[r²SCAN+rVV10] SrYCuTe2Se (No. 63): gap slope with pressure = -49.9 meV/GPa, calculated gap slope with log volume = 2.51 eV, calculated least direct gap slope with log volume = 1.01 eV, hydrostatic bulk modulus = 50.2 GPa
[r2SCAN] K2PbF4 (Pbam): gap slope with pressure = 3.9 meV/GPa, calculated gap slope with log volume = -0.12 eV, calculated least direct gap slope with log volume = -0.60 eV, hydrostatic bulk modulus = 30.1 GPa
[r²SCAN+rVV10] BSe2 (No. 14): gap slope with pressure = -76.1 meV/GPa, calculated gap slope with log volume = 1.02 eV, calculated least direct gap slope with log volume = 0.85 eV, hydrostatic bulk modulus = 13.4 GPa
[r²SCAN+rVV10] C20H20I3N4O2Re (No. 2): gap slope with pressure = -125 meV/GPa, calculated gap slope with log volume = 1.24 eV, calculated least direct gap slope with log volume = 0.84 eV, hydrostatic bulk modulus = 9.9 GPa
[r2SCAN] RbNbO3 (P4mm): gap slope with pressure = 16.4 meV/GPa, calculated gap slope with log volume = -0.58 eV, calculated least direct gap slope with log volume = -0.01 eV, hydrostatic bulk modulus = 35.2 GPa
[r²SCAN+U] KMnO2 (No. 11): gap slope with pressure = -3.7 meV/GPa, calculated gap slope with log volume = 0.22 eV, calculated least direct gap slope with log volume = -0.19 eV, log moment slope with log volume = 0.11, hydrostatic bulk modulus = 59.5 GPa
[r²SCAN+rVV10] C6H9F6NdO9 (No. 2) (remark: 4f levels left out): gap slope with pressure = 18.8 meV/GPa, calculated gap slope with log volume = -0.42 eV, calculated least direct gap slope with log volume = -0.58 eV, hydrostatic bulk modulus = 22.2 GPa
[r²SCAN+rVV10] Ca6Sb2AsP (P21/c): gap slope with pressure = -10.1 meV/GPa, calculated gap slope with log volume = 0.41 eV, calculated least direct gap slope with log volume = 0.41 eV, hydrostatic bulk modulus = 41.0 GPa